First-principles data

| crystal | symmetry | functional | C_abs/V of a small sphere in water (400–700 nm) [μm²/μm³] | C_abs/V of a small sphere in water (700–1350 nm) [μm²/μm³] |
|---|---|---|---|---|
| Y4Rh3Ga16 | P4/mmm | r2SCAN meta-GGA | 11 | 3.2 |
| Zr4RuZn3 | P4/mmm | r2SCAN meta-GGA | 13 | 4.0 |
| ZnRh2 | Cm | r2SCAN meta-GGA | 12 | 2.8 |
| La2Ru2Cu | Immm | r2SCAN meta-GGA | 11 | 4.5 |
| Sc4Te3Se | Cmmm | r2SCAN meta-GGA | 20 | 12 |
| Ti8Ge2C3N3 | P-3m1 | r2SCAN meta-GGA | 17 | 4.5 |
| In4Ca9H | I4/m | r2SCAN meta-GGA | 31 | 5.9 |
| LaAg | Cmcm | r2SCAN meta-GGA | 28 | 5.5 |
| ZnAg2Ba4 | I4/mmm | r2SCAN meta-GGA | 32 | 12 |
| Mo3V2Ta | P4/mmm | r2SCAN meta-GGA | 11 | 4.2 |
| IrPdPt2 | P4/mmm | r2SCAN meta-GGA | 9.5 | 1.8 |
| Pd4AcH6 | P1 | r2SCAN meta-GGA | 18 | 8.5 |
| CoFe3Ti4 | Pmmm | r2SCAN meta-GGA | 8.7 | 4.3 |
| Pd2Ca3Sr2 | C2/m | r2SCAN meta-GGA | 45 | 6.0 |
| RuLaSi3 | I4mm | r2SCAN meta-GGA | 14 | 4.6 |
| Ti2PTe2 | R-3m | r2SCAN+rVV10 | 11 | 4.3 |